Within r²SCAN shifted to the HSE06 gap + spin-orbit coupling, Mo₄BiCs₅O₁₆ [No. 15] is found to have a refractive index at long wavelengths of 1.88, an electronic permittivity of 3.55, a refractive index at 589 nm of 1.93, a birefringence at long wavelengths of 0.014, a birefringence at 589 nm of 0.016 and a Abbe number of 28.
C₁₂H₁₂Br₄CuN₂ [No. 2] was studied in r²SCAN+rVV10 shifted to the HSE06 gap, where its refractive index at long wavelengths equals 1.84, its electronic permittivity equals 3.37, its refractive index at 589 nm equals 1.89, its birefringence at long wavelengths equals 0.218, its birefringence at 589 nm equals 0.214 and its Abbe number equals 20.
Within r²SCAN+rVV10 shifted to the HSE06 gap, ZnRbCsBr₄ [No. 11] is found to have a refractive index at long wavelengths of 1.74, an electronic permittivity of 3.01, a refractive index at 589 nm of 1.77, a birefringence at long wavelengths of 0.011, a birefringence at 589 nm of 0.012 and a Abbe number of 35.
Within r²SCAN shifted to the HSE06 gap, AlCa₁₁P₉ [No. 45] is found to have a refractive index at long wavelengths of 2.85, an electronic permittivity of 8.14, a refractive index at 589 nm of 3.29, a birefringence at long wavelengths of 0.070, a birefringence at 589 nm of 0.082 and an onset of direct absorption at 1 per μm of 2.45 eV.